Calculated properties

Q: What does PET-OMAD-S (machine-learned potential) give for Ti8Si7Ge (P2/m) (remark: doubtful)?
A: The unit cell volume is 228.4 Å³ and the number of formula units Z is 1.

Q: What does GGA-PBE give for Pt2BeAg (Fm-3m)?
A: The cell volume V (16 atoms) is 232.1 Å³.

Task: estimate the r2SCAN+rVV10 result for LaNi3Zn2 (Cmmm).
Answer: unit-cell volume (Z = 2) 180.5 Å³

Q: What does r2SCAN+SOC give for W2CuPd3 (Pmm2)?
A: The cell volume is 86.57 Å³ and the number of formula units Z is 1.

Task: estimate the GGA-PBEsol result for NbNi2 (P6/mmm).
Answer: cell volume V (3 atoms) 37.93 Å³

Task: estimate the HSE06 result for C4H14Br2CoN2O6 (P21/c).
Answer: cell volume V 688.5 Å³ and number of formula units Z 2

Task: estimate the vdW-DF-cx result for LaPdBi (F-43m).
Answer: unit cell volume (Z = 4) 322.2 Å³ and volume per atom 26.85 Å³

Task: estimate the GGA-PBEsol result for InAsS (P21/m).
Answer: volume of the unit cell 128.0 Å³ and number of atoms in the cell 6

Q: What does r²SCAN give for SrThF6 (Fm-3m)?
A: The unit cell volume (Z = 4) is 807.2 Å³ and the volume per atom is 25.23 Å³.

Q: What does OFR2 give for Zn2SiO4 (Cmc21)?
A: The unit-cell volume (28 atoms) is 252.4 Å³ and the volume per atom is 9.013 Å³.

Q: What does GGA-PBE give for Au4Cu (R-3m)?
A: The cell volume V (hexagonal axes, Z = 3) is 254.1 Å³.

Task: estimate the PET-OMat-S (machine-learned potential) result for W2Co3PtNi2 (Pmm2).
Answer: volume of the unit cell 99.64 Å³ and number of atoms in the cell 8